First-principles data

r2SCAN predicts that MgTe3O8 (space group C2/c) has a hole effective mass mh* at 11° from [100] of 0.53 mₑ, a hole mass along the b-axis of 1.7 mₑ and a valence-band hole effective mass at an angle of 11° to the reciprocal axis c* of 3.0 mₑ.
r2SCAN gives YAgSiS₄ (space group #11) a hole mass along the b-axis of 0.74 mₑ, a hole effective mass mh* at 4° from [001] of 1.1 mₑ and a valence-band hole effective mass at an angle of 4° to the reciprocal axis a* of 4.7 mₑ.